formula, space group, system, functional, remark, r2SCAN N2* dissociation barrier [eV], r²SCAN co-adsorption energy of adjacent N2 fragments [eV]
Hf4TaN4, I4/m, (001) surface plane, r2SCAN meta-GGA, "on (001), next to Hf and Ta", 0.40, -2.62